the Co4Ni5(301) surface in I4/mmm, tetragonal was studied in r2SCAN meta-GGA (remark: on (301), O next to Co and Ni, H to Co), where its r2SCAN final-state (FS) energy of H2O split into neighbouring adsorbates equals -1.10 eV.

the Zr5N6(0001) surface in P-3m1, trigonal was studied in r2SCAN meta-GGA (remark: on (0001), O next to Zr, H to N), where its r2SCAN final-state (FS) energy of H2O split into neighbouring adsorbates equals -1.10 eV.

Within r2SCAN meta-GGA, the ordered Hf0.5Zr0.5Tc(110) surface in Fm-3m, cubic (remark: on (110), O next to Hf, Tc and Zr, H to Hf and Tc) is found to have a r2SCAN final-state (FS) energy of H2O split into neighbouring adsorbates of -3.08 eV.